{"formula": "CaLa3Al6Th2O18", "sg": "C2", "xc": "r²SCAN", "net magnetic moment per formula unit [μB]": 0.00}
{"formula": "rhombohedral CuPtSr2", "sg": "R3m", "xc": "optB86b-vdW", "net magnetic moment per formula unit [μB]": 0.00}
{"formula": "tetragonal Hf4Os3Zn", "sg": "P4/mmm", "xc": "r²SCAN", "net magnetic moment per formula unit [μB]": 0.00}
{"formula": "triclinic Br32Li8RuSn11", "sg": "P1", "xc": "HSEsol", "net magnetic moment per formula unit [μB]": 0.00}